Task: estimate the PET-OMat-S (machine-learned potential) result for a neutral selenium monovacancy (V_Se) (site 3 of 3) in La₄CSe₃ (space group P2/c) (32-atom host supercell, chemical potentials taken from the elemental phases).
Answer: E_f 4.44 eV

Q: What does r2SCAN+U give for a neutral Cr vacancy in LiCrSi2O6 (space group C2/c) (Cr-rich)?
A: The E_f is 9.54 eV.